CoSb3Se3S5 (Cm, #8) / r2SCAN+rVV10 (remark: doubtful: the cells may differ in a second way, such as a distortion that only some of them made, so their differences needn't come from the stated change) / density: 4.935 g cm⁻³ / a: 12.06 angstrom / cell parameter along the c axis: 8.692 angstrom / β (conventional cell): 133.5 deg
MgCo3Zn2 (P6/mmm) / r2SCAN / density: 6.98 g cm⁻³ / energy above the lowest-energy combination of other phases: 197 meV atom⁻¹ / cohesive energy (E_coh): 3.02 eV per atom / electronic density of states at the Fermi level N(E_F): 0.55 per eV per atom